Simulation summary

When Zn3AsI3 (Pm) is calculated with DFT-r2SCAN, the conventional cell volume is 218.8 Å³ and the number of formula units Z is 1.
We ran SevenNet-l3i5 (machine-learned potential) on KSr2Nb3O10 (P4/mmm) and found that its conventional cell volume (16 atoms) is 245.0 Å³ and its volume per atom is 15.31 Å³.
We ran DFT-PBEsol on rutile-type IrO₂ and found that its conventional cell volume (Z = 2) is 63.06 Å³.
We ran r2SCAN+rVV10 on monoclinic Rb₂Cu₂PuSe₄ (C2/m) and found that its conventional cell volume (18 atoms) is 464.4 Å³.
We ran SevenNet-l3i5 (machine-learned potential) on tetragonal Pb₃ZrNb₂O₉ (P4/mmm) and found that its conventional cell volume (Z = 1) is 214.5 Å³.
When tetragonal Ti₂Mo₃S (P4/nmm) is calculated with rev-vdW-DF2, the conventional cell volume (12 atoms) is 188.4 Å³.
We ran DFT-PBEsol on monoclinic AgCuCdGeSe₄ (C2) and found that its conventional cell volume (16 atoms) is 386.5 Å³ and its volume per atom is 24.16 Å³.
We ran GFN1-xTB (tight binding) on trigonal WMo₃S₂Se₆ (P3m1) (remark: doubtful: it relaxed to a cell whose proportions differ from the given one's by over 8%) and found that its conventional cell volume is 229.4 Å³ and its number of formula units Z is 1.
When RbLa2AgSe4 (R-3m) is calculated with DFT-r2SCAN, the conventional cell volume (hexagonal axes) is 722.9 Å³ and the number of formula units Z is 3.
When tetragonal CaCoNiSi₂ (I4̄m2) is calculated with DFT (LDA), the conventional cell volume (Z = 2) is 142.2 Å³.
When monoclinic Cd₃PCl₃ (Pm) is calculated with r2SCAN+SOC, the conventional cell volume is 210.9 Å³, the number of atoms in the cell is 7 and the volume per atom is 30.13 Å³.
When hexagonal Zn₂Co₃O₈ (P6₃mc) is calculated with DFT-r2SCAN, the conventional cell volume is 253.8 Å³ and the number of atoms in the cell is 26.